Ni2SbPO8 (Imm2) by SevenNet-0 (machine-learned potential) → conventional cell volume 240.6 Å³, number of formula units Z 2